Calculated properties

With r2SCAN+SOC, we obtain for Mg2ZnMnO4 (I-42m, no. 121) a magnetocrystalline anisotropy K of 0.048 MJ/m³ and a MAE of 0.029 meV per magnetic atom.
With r2SCAN+SOC, we obtain for Mg2In3CrS8 (R-3m) a magnetocrystalline anisotropy K of 0.013 MJ/m³ and a MAE of 0.024 meV per magnetic atom.
Calculations on MnRu2Ir5 (I4/mmm, no. 139) with r2SCAN+SOC yield a magnetocrystalline anisotropy K of -6.89 MJ/m³, a MAE of -4.8 meV per magnetic atom and a spin-only magnetisation of 0.27 T.
With r2SCAN+SOC, we obtain for CoRhGe2 (Pmc21, no. 26) a magnetocrystalline anisotropy K of 0.46 MJ/m³ and a MAE of 0.16 meV per magnetic atom.